First-principles data

crystal; symmetry; case; method; remark; surface energy γ [J/m²]
LiNiAsO4; Imma, No. 74; (211) surface plane; r2SCAN+U; -; 1.19
manganese monogermanide; P6_3/mmc, No. 194; (10-12) surface plane; r2SCAN; -; 1.26
intermetallic ErAgPb; P-62m, No. 189; (11-21) surface plane; r2SCAN; -; 0.97
Rb2NiBr4Cl2; I4/mmm, No. 139; (101) surface plane, 17.3 Å film; r2SCAN; -; 0.10
MnGeO4; P2/c, No. 13; (110) surface plane; r2SCAN; -; 1.22
intermetallic Fe2MnGa; P4/mmm, No. 123; (111) surface plane, Fe2MnGa-terminated, with Fe2MnGa beneath; r2SCAN; -; 1.82
Hf4CN3; P-3m1, No. 164; (10-10) surface plane, 10.9 Å film; PBEsol; -; 2.60
KBa3SiS3; Pban; (021) surface; r2SCAN; -; 0.38
silver rhodium iridium sulfide (Ag2RhIrS4); P-3m1, No. 164; (01-12) surface plane; r2SCAN; -; 0.86
W2Mo5Tc4RuAl2; P4/mmm; (001) surface; PBEsol; -; 2.43
intermetallic ZrPdNiSn; F-43m, No. 216; (110) surface plane, 9.1 Å film; PBEsol; -; 1.51
NdRu2Ge2; I4/mmm; (100) surface, 8.4 Å film; vdW-DF2; doubtful: it includes the strain energy of another functional's geometry; 1.40
cobalt digermanide; Fm-3m, No. 225; (331) surface plane, no spin; r2SCAN; -; 1.17
Cd2SiSeF6; I-42d; (102) surface; r2SCAN; -; 0.31
Ga2SbAs; I-42d, No. 122; (102) surface plane; r2SCAN+rVV10; -; 0.75
yttrium cobalt carbide (YCoC); Pmmm, No. 47; (102) surface plane; r2SCAN; -; 2.04
intermetallic Zr2Au3Al4; Cmce, No. 64; (101) surface plane; r2SCAN; -; 1.46
Ca2InTaO6; P21/c; (10-1) surface; r2SCAN+rVV10; -; 1.55
Ru2IrSi3; P4/mmm; (110) surface, 6.3 Å film; HSE06; doubtful: it includes the strain energy of another functional's geometry; 1.23
lanthanum platinum oxide (La2PtO4); I4/mmm, No. 139; (103) surface plane; r2SCAN; -; 0.92
bismuth oxide; Pbcn, No. 60; (110) surface plane; r2SCAN; -; 0.23
intermetallic NiZnAl4; P4/mcc, No. 124; (100) surface plane, no spin; r2SCAN; -; 1.22
lanthanum oxytelluride; I4/mmm, No. 139; (103) surface plane; r2SCAN+rVV10; -; 0.84
vanadium arsenide; Cmcm, No. 63; (010) surface plane, As-terminated, with 2 V beneath; r2SCAN; -; 1.33